When FeSi-type rhodium monosilicide is calculated with DFT-PBEsol, the conventional cell volume (8 atoms) is 102.0 Å³.